DFT results

r2SCAN, Reuss's bound at 300 K run on Y3Ga5O12 (YGG) [Ia-3d] finished: Reuss bulk modulus K_R at 300 K (r2SCAN) = 168.5 GPa [experiment: bulk modulus = 175 GPa (garnet, single crystal, from measured elastic constants, Brillouin scattering)]
r2SCAN, Reuss's bound at 300 K run on Sc8O [P-3m1] finished: Reuss bulk modulus K_R at 300 K (r2SCAN) = 64.8 GPa
r2SCAN, Reuss's bound at 300 K run on SmScO3 [Pnma] finished: Reuss bulk modulus K_R at 300 K (r2SCAN) = 169.6 GPa
r2SCAN, Reuss's bound at 300 K run on Ti3O3N2 [Cmcm] finished: Reuss bulk modulus K_R at 300 K (r2SCAN) = 187.1 GPa